Simulation summary

* Al₃Ta₅B in P6₃/mcm, #193: HSE06, intrinsic part, bands filled at 300 K spin-Hall conductivity (SHC) at the HSE06 level -1040 ħ/e S/cm, HSE06 spin Hall conductivity with spin polarization parallel to the spin current 66 ħ/e S/cm